DFT results

Br (elemental bromine) (I4/m, #87) | HSE06+BSE | binding energy of the lowest zero-momentum exciton 1.680 eV
FrKScAgCl$_{6}$ (F$\bar{4}$3m, #216) | HSE06+BSE | binding energy of the lowest zero-momentum exciton 1.212 eV | E$_{opt}$ (first bright exciton) 3.906 eV | optical reflectivity at a wavelength of 589 nm 9.441 % | real refractive index (589 nm) 1.887
double perovskite barium indium tantalate | HSE06+BSE | binding energy of the lowest zero-momentum exciton 1.184 eV | E$_{opt}$ (first bright exciton) 5.243 eV | real part of the complex refractive index at 589 nm with excitonic effects 2.129
SiGe (P4122), (001) surface, 4.2 Å film, hydrogen-capped | HSE06+BSE | binding energy of the lowest zero-momentum exciton 0.862 eV | E$_{opt}$ (first bright exciton) 2.495 eV